Calculations on Ca$_{3}$SnH$_{2}$ (space group Cmcm) with HSE06 + spin-orbit coupling yield an undoped conductivity σ divided by scattering time τ at 300 K of 7.9e-05 ×10¹⁸ per Ω m s, an undoped conductivity σ divided by scattering time τ at 600 K of 0.032 ×10¹⁸ per Ω m s and an undoped conductivity σ divided by scattering time τ at 900 K of 0.32 ×10¹⁸ per Ω m s.
Calculations on chalcopyrite CdSnAs$_{2}$ with HSE06 + spin-orbit coupling yield an intrinsic σ/τ along the a axis at 300 K of 0.0049 ×10¹⁸ per Ω m s, an intrinsic σ/τ along the a axis at 600 K of 0.17 ×10¹⁸ per Ω m s, an intrinsic σ/τ along the a axis at 900 K of 0.64 ×10¹⁸ per Ω m s, a c-axis electrical conductivity per relaxation time σ/τ of the undoped material at 300 K of 0.0064 ×10¹⁸ per Ω m s, a c-axis electrical conductivity per relaxation time σ/τ of the undoped material at 600 K of 0.20 ×10¹⁸ per Ω m s and a c-axis electrical conductivity per relaxation time σ/τ of the undoped material at 900 K of 0.74 ×10¹⁸ per Ω m s.
With r2SCAN + spin-orbit coupling, we obtain for AuSnAs (space group C2) (remark: The undoped crystal's own electrons and holes change the coefficient by 10 μV/K or more up to 10¹⁹ per cm³ at 300 K, up to 10²⁰ at 600 K and up to 10²⁰ at 900 K, and the second set's often at heavier doping and lower temperature too. Those values, of which some even have their sign reversed, hang on the gap, and on giving electrons and holes the same relaxation time. r2SCAN usually makes a gap too narrow. HSE06 gives these bands a gap of 0.14 eV) a σ$_{3}$/τ (undoped, 300 K) of 0.41 ×10¹⁸ per Ω m s, a σ$_{3}$/τ (undoped, 600 K) of 1.4 ×10¹⁸ per Ω m s and a σ$_{3}$/τ (undoped, 900 K) of 3.1 ×10¹⁸ per Ω m s.
Calculations on CuZn$_{2}$AlTe$_{4}$ (space group I-42m) with r2SCAN + spin-orbit coupling yield an intrinsic σ/τ along the a axis at 900 K of 0.00038 ×10¹⁸ per Ω m s and a c-axis electrical conductivity per relaxation time σ/τ of the undoped material at 900 K of 0.00034 ×10¹⁸ per Ω m s.
With HSE06 + spin-orbit coupling, we obtain for GaAlSb2 (space group R3m) an intrinsic σ/τ along the a axis at 600 K of 0.0012 ×10¹⁸ per Ω m s, an intrinsic σ/τ along the a axis at 900 K of 0.032 ×10¹⁸ per Ω m s, a c-axis electrical conductivity per relaxation time σ/τ of the undoped material at 600 K of 0.00069 ×10¹⁸ per Ω m s and a c-axis electrical conductivity per relaxation time σ/τ of the undoped material at 900 K of 0.020 ×10¹⁸ per Ω m s.
With HSE06 + spin-orbit coupling, we obtain for Sr$_{2}$AuSb (space group Fm-3m) an undoped conductivity σ divided by scattering time τ at 600 K of 0.017 ×10¹⁸ per Ω m s and an undoped conductivity σ divided by scattering time τ at 900 K of 0.35 ×10¹⁸ per Ω m s.
With r2SCAN + spin-orbit coupling, we obtain for FeGa$_{3}$ (space group P4$_{2}$/mnm) (remark: The undoped crystal's own electrons and holes change the coefficient by 10 μV/K or more up to 10¹⁹ per cm³ at 600 K and up to 10²⁰ at 900 K, and the second set's often at heavier doping and lower temperature too. Those values, of which some even have their sign reversed, hang on the gap, and on giving electrons and holes the same relaxation time. HSE06 gives these bands a gap of 0.94 eV) an intrinsic σ/τ along the a axis at 300 K of 2.4e-05 ×10¹⁸ per Ω m s, an intrinsic σ/τ along the a axis at 600 K of 0.023 ×10¹⁸ per Ω m s, an intrinsic σ/τ along the a axis at 900 K of 0.28 ×10¹⁸ per Ω m s, a c-axis electrical conductivity per relaxation time σ/τ of the undoped material at 300 K of 5.4e-05 ×10¹⁸ per Ω m s, a c-axis electrical conductivity per relaxation time σ/τ of the undoped material at 600 K of 0.045 ×10¹⁸ per Ω m s and a c-axis electrical conductivity per relaxation time σ/τ of the undoped material at 900 K of 0.52 ×10¹⁸ per Ω m s.
With r2SCAN + spin-orbit coupling, we obtain for AgCuHgSnS4 (space group I-4) (remark: The undoped crystal's own electrons and holes change the coefficient by 10 μV/K or more up to 10¹⁹ per cm³ at 300 K, up to 10²⁰ at 600 K and up to 10²⁰ at 900 K, and the second set's often at heavier doping and lower temperature too. Those values, of which some even have their sign reversed, hang on the gap, and on giving electrons and holes the same relaxation time. r2SCAN usually makes a gap too narrow. HSE06 gives these bands a gap of 0.72 eV) an undoped conductivity σ divided by scattering time τ at 300 K of 0.46 ×10¹⁸ per Ω m s, an undoped conductivity σ divided by scattering time τ at 600 K of 1.5 ×10¹⁸ per Ω m s and an undoped conductivity σ divided by scattering time τ at 900 K of 3.2 ×10¹⁸ per Ω m s.
Calculations on 6R-PbI2 (space group R-3m) with r2SCAN + spin-orbit coupling yield an intrinsic σ/τ along the a axis at 900 K of 0.00014 ×10¹⁸ per Ω m s and a c-axis electrical conductivity per relaxation time σ/τ of the undoped material at 900 K of 3.9e-05 ×10¹⁸ per Ω m s.
Calculations on SnP2Se3S3 (space group R3) with r2SCAN + spin-orbit coupling (remark: The undoped crystal's own electrons and holes change the coefficient by 10 μV/K or more up to 10¹⁸ per cm³ at 900 K, and the second set's often at heavier doping and lower temperature too. Those values hang on the gap, and on giving electrons and holes the same relaxation time. r2SCAN usually makes a gap too narrow. HSE06 gives these bands a gap of 1.51 eV) yield an undoped conductivity σ divided by scattering time τ at 600 K of 0.00037 ×10¹⁸ per Ω m s and an undoped conductivity σ divided by scattering time τ at 900 K of 0.018 ×10¹⁸ per Ω m s.
Calculations on Zn2TeSe (space group P-4m2) with r2SCAN + spin-orbit coupling yield an intrinsic σ/τ along the a axis at 900 K of 0.0012 ×10¹⁸ per Ω m s and a c-axis electrical conductivity per relaxation time σ/τ of the undoped material at 900 K of 0.0012 ×10¹⁸ per Ω m s.
Calculations on Ag$_{2}$In$_{2}$SiS$_{6}$ (space group Cc) with r2SCAN + spin-orbit coupling yield an undoped electrical conductivity over relaxation time along the best-conducting direction at 900 K of 0.00096 ×10¹⁸ per Ω m s, an intrinsic conductivity per relaxation time σ/τ at 900 K along the second most conductive axis of 0.00088 ×10¹⁸ per Ω m s and a σ$_{3}$/τ (undoped, 900 K) of 0.00086 ×10¹⁸ per Ω m s.